DFT results

| compound | symmetry | method | result |
|---|---|---|---|
| Zr3NbN4 | Cmmm | DFT-PBEsol | volume of the conventional unit cell 183.1 Å³; number of atoms in the cell 16; volume per atom 11.44 Å³ |
| NbNiCuZn | P4mm | DFT-r2SCAN | cell volume 52.88 Å³; number of formula units Z 1 |
| platinum monoboride | P4/nmm | TM | cell volume 45.00 Å³; number of atoms in the cell 4 |
| Pt3CuAl4 | Pmmm | DFT-PBEsol | unit cell volume (8 atoms) 112.3 Å³ |
| ordered W0.5Mo0.5S2 | P-6m2 | r²SCAN+rVV10 | cell volume V (6 atoms) 108.5 Å³ |
| BaZnW2Te6 | C2/m | DFT-r2SCAN | conventional cell volume 5083 Å³; number of atoms in the cell 160 |
| zinc-blende Si0.5Ge0.5 | - | DFT-PBEsol | unit cell volume 170.0 Å³; number of atoms in the cell 8 |
| HfTa6Mo2 | C2/m | DFT-r2SCAN | cell volume V (Z = 2) 321.3 Å³ |